Simulation summary

r²SCAN predicts that Al3Cu3Ge8Se14 [C2] has an electron effective mass for density of states calculations of 2.02 m₀, a smallest principal value of the conduction-band effective mass tensor of 0.28 m₀, a heaviest principal electron mass of 3.49 m₀, a CB to CB+1 separation ΔE at the CBM k-point of 0.14 eV, a valence-band DOS effective mass of 1.11 m₀ and a minimum eigenvalue of the hole effective-mass tensor of 1.04 m₀.
r²SCAN gives ScSbO4 [Cmmm] an electron effective mass for density of states calculations of 0.39 m₀, a smallest principal value of the conduction-band effective mass tensor of 0.328 m₀, a heaviest principal electron mass of 0.583 m₀, a CB to CB+1 separation ΔE at the CBM k-point of 2.92 eV, a valence-band DOS effective mass of 1.764 m₀ and a minimum eigenvalue of the hole effective-mass tensor of 1.633 m₀.